Simulation summary

B2 TiNi by PBE => unit cell volume (2 atoms) 27.26 Å³
Sr₂Ag₂ZrSe₃S₂ (space group C2/m) by HSE06 => unit cell volume (Z = 2) 488.1 Å³
Pu2Ni2Sn (space group P4/mbm) by PBEsol (remark: not the ground state) => cell volume V (10 atoms) 187.7 Å³
actinium indium oxide AcInO₃ (space group P6₃cm) by r2SCAN => conventional cell volume (Z = 6) 503.7 Å³
yttrium tantalum oxide YTaO₄ (space group P4̄m2) by MACE-MPA-0+D3(BJ) (machine-learned potential) => unit cell volume (6 atoms) 68.61 Å³
alpha-Sn (space group Fd-3m) by GFN1-xTB (tight binding) => volume of the unit cell 275.4 Å³, number of atoms in the cell 8, volume per atom 34.43 Å³
Be2Zn3S3Te2 (space group R3m) by r2SCAN => unit-cell volume (hexagonal axes, Z = 3) 629.0 Å³
Cd₂Hg₂SeTe₃ (space group P3m1) by HSE06 => unit cell volume 270.5 Å³, number of formula units Z 1